2H-AgCoO2 (space group P63/mmc), (10-10) surface, ending in AgO2 over 2 Co, from the bulk band edges
functional: r2SCAN+U
surface EA: 4.17 eV

Gd3La5O12(001) surface (space group P1), La3GdO6 termination above LaO2 and O, from the bulk band edges
functional: r²SCAN
surface EA: 0.46 eV

Nd3CuSnS7 (space group P63), (0001) surface, ending in half a plane of S over S, from the bulk band edges
functional: HSE
remark: 4f levels left out
surface EA: 3.31 eV

SnRb2Te5(110) surface (space group I4/mcm), a half-occupied layer of Rb termination above Te, from the bulk band edges
functional: HSE
surface EA: 2.06 eV

MoCrGa2O6(001) surface (space group C2/c), 3 O termination above Ga, from the bulk band edges
functional: HSE
surface EA: 2.77 eV

ordered ZnTe0.5Se0.5(10-10) surface (space group P3m1), ZnSe termination above ZnTe, from the bulk band edges
functional: HSE
surface EA: 4.08 eV

GaCd2CuSe4(110) surface (space group I-42m), Cd2Se2 termination above CuGaSe2, from the bulk band edges
functional: HSE
surface EA: 4.54 eV

Nb3MgO8(010) surface (space group Cm), Nb3MgO8 termination above Nb3MgO8, from the bulk band edges
functional: HSE
surface EA: 3.57 eV

LaCuTeSe (space group P21/c), (112) surface, ending in La2CuTeSe over Se, from the bulk band edges
functional: HSE
surface EA: 3.57 eV

VAg3Se2S2(201) surface (space group Cmm2), 3 Ag termination above Se, from the bulk band edges
functional: r2SCAN+rVV10
surface EA: 5.18 eV

CuGdO2(01-15) surface (space group R-3m), a half-occupied layer of GdO2 termination above Cu, from the bulk band edges
functional: r²SCAN
surface EA: 2.28 eV

BiInCsH(11-20) surface (space group P3m1), 4.8-Å-thick slab
functional: r²SCAN
surface EA: 2.53 eV